| Compound | Symmetry | Functional | Result |
|---|---|---|---|
| NaCl-type KBr | - | r²SCAN | unit-cell volume 288.6 Å³; number of formula units Z 4; volume per atom 36.08 Å³ |
| Fe14ZnGe | Cmmm | r²SCAN | unit-cell volume (32 atoms) 382.4 Å³ |